{"formula": "BiMoO4F", "sg": "No. 12", "xc": "HSE06", "computed least direct gap [eV]": 4.75, "computed band gap with spin-orbit coupling [eV]": 4.32, "computed least direct gap with spin-orbit coupling [eV]": 4.47}